We ran DFT-r2SCAN on Cd4Al6PoO12 [I-43m] and found that its calculated electronic band gap is 2.67 eV. When a missing Ir atom in In₇GeIrO₈ [No. 216] (in the growth that favours it most) is calculated with r2SCAN with HSE06 band edges, the formation energy with the Fermi level at midgap is 1.44 eV. When MgTiPd14 [P4/mmm] is calculated with DFT-r2SCAN, the mean Bader effective charge Q_B of Mg is 1.62 e, the mean Bader effective charge Q_B of Ti is 1.62 e and the mean Bader effective charge Q_B of Pd is -0.23 e. We ran GAM on RbCdP (rubidium cadmium phosphide) [No. 194] and found that its c13 is 6.98 GPa, its c33 is 33.93 GPa, its c44 is 11.31 GPa, its Poisson's ratio from the Hill-averaged bulk and shear moduli is 0.224, its polycrystalline longitudinal sound velocity is 3.524 km s⁻¹ and its speed of sound (shear waves, polycrystal) is 2.102 km s⁻¹.